## Rb3Co2O5 in Ama2
r2SCAN+U results
unit cell volume (Z = 4): 794.8 Å³
volume per atom: 19.87 Å³

## Mg-Ni-Al compound Mg2Ni7Al12 in P-6, no. 174
DFT-r2SCAN results
unit cell volume (21 atoms): 288.1 Å³
volume per atom: 13.72 Å³

## GdBGeO5 in P3_1, no. 144
PBE+U results
unit cell volume: 280.6 Å³
number of formula units Z: 3

## half-Heusler TaFeSb
DFT-r2SCAN results
unit cell volume: 206.9 Å³
number of formula units Z: 4

## strontium tin nitride (SrSnN) in P4/nmm, no. 129
DFT-PBEsol results
unit cell volume: 123.7 Å³
number of atoms in the cell: 6

## cobalt nickel silicide (Co3NiSi8) in C2/m, no. 12
GFN1-xTB (tight binding) results
unit cell volume (Z = 2): 333.5 Å³

## yttrium copper nickel phosphide (YCuNiP2) in I-4m2, no. 119
PET-OMat-S (machine-learned potential) results
unit cell volume: 146.2 Å³
number of formula units Z: 2
volume per atom: 14.62 Å³

## iron digermanide in I4/mcm, no. 140
DFT-r2SCAN results
unit cell volume: 171.8 Å³
number of atoms in the cell: 12

## BiSbSeTe2 in R3m
RPBE+D3 results
unit cell volume (hexagonal axes): 483.8 Å³
number of formula units Z: 3
volume per atom: 32.26 Å³

## RuCu2 in P-3m1
PET-MAD-S 1.6 (machine-learned potential) results
unit cell volume (Z = 1): 37.22 Å³
volume per atom: 12.41 Å³

## Nb4W5 in P-3m1
optB88-vdW results
unit cell volume (Z = 1): 151.7 Å³
volume per atom: 16.86 Å³

## In5GaAs5Sb in P3m1, no. 156
DFT-r2SCAN results
unit cell volume: 343.7 Å³
number of atoms in the cell: 12

## Mo8CrW in P-1
BEEF-vdW results
unit cell volume: 155.5 Å³
number of formula units Z: 1
volume per atom: 15.55 Å³

## Ba2Pb2Pa2O11 in Amm2
DFT-r2SCAN results
unit cell volume: 621.2 Å³
number of formula units Z: 2

## barium aluminum tantalate in Fm-3m, no. 225
rSCAN results
unit cell volume (Z = 4): 505.4 Å³
volume per atom: 12.64 Å³

## cadmium zinc beryllium telluride (CdZnBe2Te4) in I-4, no. 82
DFT-r2SCAN results
unit cell volume: 428.6 Å³
number of atoms in the cell: 16

## titanium niobium vanadium oxide (TiNbVO6) in P2_1, no. 4
DFT-r2SCAN results
unit cell volume: 194.8 Å³
number of atoms in the cell: 18

## Mg2MoN2F in P-6m2, no. 187
PET-MAD-S 1.6 (machine-learned potential) results
unit cell volume (6 atoms): 67.11 Å³
volume per atom: 11.18 Å³

## calcium iridium indium nitride (Ca2IrInN) in P4/mmm, no. 123
PET-OMat-S (machine-learned potential) results
unit cell volume: 102.4 Å³
number of formula units Z: 1

## Ti-Cu-Ni compound TiCu6Ni in Pmm2, no. 25
EAM (force field) results
unit cell volume: 100.2 Å³
number of formula units Z: 1
volume per atom: 12.52 Å³

## Cd-Ag-Zn compound CdAg2Zn in C2/m, no. 12
DFT-HSE06 results
unit cell volume: 141.5 Å³
number of formula units Z: 2

## Pd-Tl compound PdTl2 in Fm-3m, no. 225
r2SCAN+rVV10 results
unit cell volume: 287.2 Å³
number of atoms in the cell: 12

## Rb2NaPbBr5 in Cmc21
r2SCAN+rVV10 results
unit cell volume: 1238 Å³
number of atoms in the cell: 36

## La-Y-In compound La4YIn5 in P4/mmm, no. 123
DFT-PBEsol results
unit cell volume (Z = 1): 286.8 Å³

## Ba in Im-3m
PET-MAD-S 1.6 (machine-learned potential) results
unit cell volume (2 atoms): 125.9 Å³

## stannite copper cadmium germanium sulfide
DFT-r2SCAN results
unit cell volume: 316.3 Å³
number of formula units Z: 2

## erbium manganese carbide (ErMn2C2) in C2/c, no. 15
DFT-PBE results
unit cell volume: 229.4 Å³
number of formula units Z: 4

## Ca-Y-Pd compound CaYPd2 in P4/mmm, no. 123
DFT-r2SCAN results
unit cell volume (Z = 1): 86.68 Å³
volume per atom: 21.67 Å³

## magnesium ruthenium phosphide (MgRuP2) in R3m, no. 160
SevenNet-l3i5 (machine-learned potential) results
unit cell volume (hexagonal axes, 12 atoms): 246.7 Å³

## MgAlGaSnAs4 in I-4, no. 82
optB86b-vdW results
unit cell volume (16 atoms): 408.5 Å³

## rubidium iron fluoride (RbFeF6) in R-3m, no. 166
MACE-MPA-0 (machine-learned potential) results
remark: doubtful: it relaxed to a cell whose proportions differ from the given one's by over 8%
unit cell volume (hexagonal axes, Z = 3): 448.1 Å³

## arsenic monofluoride in P-1, no. 2
r2SCAN+rVV10 results
unit cell volume (Z = 24): 910.6 Å³
volume per atom: 18.97 Å³